Calculated properties

| Compound | Symmetry | Functional | Result |
|---|---|---|---|
| barysilite (Pb₈MnSi₆O₂₁) | - | r2SCAN+U | hole mass (in the ab plane) 15 m_e; hole mass (along c) 11 m_e |
| K₂LiBP₂O₈ | P2₁/c, No. 14 | r2SCAN meta-GGA | hole mass (at 2° from the normal to the ab plane) 9.1 m_e; hole mass (along b) 14 m_e; hole mass (at 2° from a) 36 m_e |
| C₂H₆Br₂SSe | P2₁/c, No. 14 | r2SCAN+rVV10 | hole mass (along b) 5.0 m_e; hole mass (along a) 7.4 m_e; hole mass (normal to the ab plane) 12 m_e |
| ilmenite-type zinc metastannate | R3̄, No. 148 | r2SCAN meta-GGA | hole mass (in the ab plane) 4.7 m_e; hole mass (along c) 2.2 m_e |
| KSnO₂ | P1̄, No. 2 | r2SCAN meta-GGA | hole mass (at 13° from the normal to the ac plane) 1.3 m_e; hole mass (at 13° from [101]) 2.3 m_e; hole mass (at 9° from [10−1]) 30 m_e |
| K2NaNpCl6 | P21/c | r2SCAN+rVV10 | hole mass (along b) 39 m_e |
| zinc chromate | C2/m, No. 12 | r2SCAN meta-GGA | hole mass (at 2° from [10−1]) 3.2 m_e; hole mass (along b) 3.6 m_e; hole mass (at 25° from [101]) 8.3 m_e |
| BiGeSbO6 | P-31c | r2SCAN meta-GGA | hole mass (in the ab plane) 0.80 m_e; hole mass (along c) 0.49 m_e |
| C₅H₅O₂N₃ | P2₁/m, No. 11 | r2SCAN+rVV10 | hole mass (at 6° from c) 2.2 m_e; hole mass (along b) 3.5 m_e; hole mass (at 6° from the normal to the bc plane) 7.6 m_e |
| Cs₂MnV₂O₆Br₂ | Cmm2, No. 35 | r2SCAN+U | hole mass (along c) 7.9 m_e; hole mass (along a) 8.4 m_e |
| C₁₂H₁₃CuN₃O₈ | P1̄, No. 2 | r2SCAN+rVV10 | hole mass (at 7° from b) 34 m_e |
| Rb₄CdV₅O₁₅Cl | P4, No. 75 | r2SCAN meta-GGA | hole mass (in the ab plane) 6.5 m_e; hole mass (along c) 28 m_e |